{"formula": "NpCl4F", "sg": "I4/m", "xc": "r²SCAN+rVV10", "formation energy [eV per atom]": -2.20}
{"formula": "NbAs2", "sg": "C2/m", "case": "electrons", "xc": "HSE06+SOC", "Seebeck coefficient at 300 K (doping 1e+18 per cm³) [μV/K]": -6, "Seebeck coefficient at 300 K (doping 1e+19 per cm³) [μV/K]": -17, "Seebeck coefficient at 300 K (doping 1e+20 per cm³) [μV/K]": -68, "Seebeck coefficient at 300 K (doping 1e+21 per cm³) [μV/K]": -24}
{"formula": "VCoRuRh", "sg": "Pmmm", "xc": "r²SCAN+SOC", "orbital moments (spins along b, Co) [μB]": 0.063, "orbital moments (spins along a, Co) [μB]": 0.052}
{"formula": "Zr2Pd4ZnAl", "sg": "P-3m1", "xc": "r2SCAN meta-GGA", "bulk modulus [GPa]": 155}
{"formula": "potassium tetrathionate", "sg": "Cc", "case": "V_S center, on the 4a site, fractional coordinates 0.38, 0.14, 0.84", "xc": "DD-RSH-CAM", "remark": "further charges may be stable", "transition level above valence band (0/-1) [eV]": 5.48, "transition level below conduction band (0/-1) [eV]": 1.94, "transition level above valence band (-1/-2) [eV]": 5.48, "transition level below conduction band (-1/-2) [eV]": 1.93}
{"formula": "Ba2SrAg12", "sg": "Fmmm", "xc": "DFT (PBEsol)", "formation energy [eV per atom]": -0.10}
{"formula": "V₃Mo₃Si₂", "sg": "Pmm2", "xc": "r2SCAN meta-GGA", "remark": "metallic, and in good metals electrons carry most of the heat", "bulk over shear modulus": 1.72, "longitudinal sound speed [km/s]": 7.49, "transverse sound speed [km/s]": 4.29, "mean sound speed [km/s]": 4.76, "Debye temperature [K]": 593, "minimum lattice thermal conductivity [W/(m K)]": 1.6}
{"formula": "BaZn₂As₂", "sg": "P3̄m1", "xc": "r2SCAN meta-GGA", "formation energy [eV per atom]": -0.80}
{"formula": "Cs₂SnGeTe₄", "sg": "P2₁/c", "case": "temperature: 300", "xc": "Boltzmann equation in r²SCAN+rVV10", "mean lattice thermal conductivity at 300 K by the Boltzmann equation in r2SCAN [W/(m K)]": 0.20, "lattice thermal conductivity in its worst direction at 300 K by the Boltzmann equation in r2SCAN [W/(m K)]": 0.20, "ratio of the best direction's lattice thermal conductivity to the worst's at 300 K by the Boltzmann equation in r2SCAN": 1.08, "mean width of the phonons, as a share of their frequency, in r2SCAN with dispersion forces at 300 K [%]": 5.6, "share of the lattice thermal conductivity that is tunnelling between modes in r2SCAN with dispersion forces at 300 K [%]": 55}
{"formula": "ScZr₃Al₈", "sg": "P3m1", "xc": "r2SCAN meta-GGA", "reflectance (450 nm) [%]": 53, "reflectance (550 nm) [%]": 55, "reflectance (633 nm) [%]": 56, "reflectance (650 nm) [%]": 56}
{"formula": "BiOCl/PtS₂ heterobilayer", "xc": "HSE06 with r²SCAN's spin-orbit shift", "calculated lower sheet's gap [eV]": 2.62, "calculated upper sheet's gap [eV]": 3.51}
{"formula": "cubic Ag (111) on top of orthorhombic Rb₂S₃ (110)", "xc": "r²SCAN+rVV10", "remark": "this method failed a lab check: work of separation", "work of separation [J/m²]": 0.479}